Task: estimate the r²SCAN+U+rVV10 result for CsV3Br12 [R3c, rhombohedral].
Answer: N_3d(EF) of V in states/(eV·V atom) 2.31 and N_4p(EF) of Br in states/(eV·Br atom) 0.34

Q: What does r²SCAN+rVV10 give for Y8GeTe3S3 [R-3m, rhombohedral]?
A: The N_4d(EF) of Y in states/(eV·Y atom) is 0.63, the N_4s(EF) of Ge in states/(eV·Ge atom) is 0.003, the N_4p(EF) of Ge in states/(eV·Ge atom) is 0.084, the N_5s(EF) of Te in states/(eV·Te atom) is 0.005, the N_5p(EF) of Te in states/(eV·Te atom) is 0.083 and the N_3p(EF) of S in states/(eV·S atom) is 0.044.

Q: What does DFT (r2SCAN) give for Ti2Rh5Pt [Pbam, orthorhombic]?
A: The N_3d(EF) of Ti in states/(eV·Ti atom) is 0.51, the N_4d(EF) of Rh in states/(eV·Rh atom) is 0.55 and the N_5d(EF) of Pt in states/(eV·Pt atom) is 0.30.

Q: What does DFT (r2SCAN) give for YMo2Al4 [I4/mmm, tetragonal]?
A: The N_4d(EF) of Y in states/(eV·Y atom) is 0.41, the N_4d(EF) of Mo in states/(eV·Mo atom) is 1.00 and the N_3p(EF) of Al in states/(eV·Al atom) is 0.12.

Q: What does r²SCAN+rVV10 give for SrZnSb2 [I4/mmm, tetragonal]?
A: The N_4d(EF) of Sr in states/(eV·Sr atom) is 0.13, the N_3d(EF) of Zn in states/(eV·Zn atom) is 0.001, the N_5s(EF) of Sb in states/(eV·Sb atom) is 0.012 and the N_5p(EF) of Sb in states/(eV·Sb atom) is 0.16.

Task: estimate the DFT (r2SCAN) result for Na2AuSn3 [P63/mmc, hexagonal].
Answer: N_5d(EF) of Au in states/(eV·Au atom) 0.048, N_5s(EF) of Sn in states/(eV·Sn atom) 0.045 and N_5p(EF) of Sn in states/(eV·Sn atom) 0.17

Task: estimate the DFT (r2SCAN) result for URhGa [P-62m].
Answer: N_6d(EF) of U in states/(eV·U atom) 0.36, N_5f(EF) of U in states/(eV·U atom) 1.38, N_4d(EF) of Rh in states/(eV·Rh atom) 0.20, N_4s(EF) of Ga in states/(eV·Ga atom) 0.019 and N_4p(EF) of Ga in states/(eV·Ga atom) 0.28

Q: What does DFT (r2SCAN) give for Y2Fe7B3 [P6/mmm, hexagonal]?
A: The N_4d(EF) of Y in states/(eV·Y atom) is 0.21, the N_3d(EF) of Fe in states/(eV·Fe atom) is 0.29 and the N_2p(EF) of B in states/(eV·B atom) is 0.11.